Simulation summary

Calculations on LaAlGe (#109) with DFT (PBEsol) yield a minimum optical phonon frequency ω_min at the Γ point (imaginary modes negative) of 71.77 cm^-1.

With DFT (r2SCAN), we obtain for Nb3WMo (#12) a Re εr at 633 nm wavelength of -3.5 and an optical dielectric constant (imaginary part, 633 nm) of 25.

Calculations on Rb3Co2PaO6 (#12) with r²SCAN+U yield a per-atom electron population of the occupied Rb(4p) states of 5.9, a rubidium 4p band centre (filled states only, valence band top at zero) of -11.04 eV, a per-atom electron population of the occupied Co(3d) states of 7.2, a cobalt 3d band centre (filled states only, valence band top at zero) of -2.85 eV, a per-atom electron population of the occupied Pa(6d) states of 1.7 and a protactinium 6d band centre (filled states only, valence band top at zero) of -3.58 eV.

Calculations on Co2RhGa3 (#123) with DFT (r2SCAN) yield a D(EF) of 0.24 per eV per atom.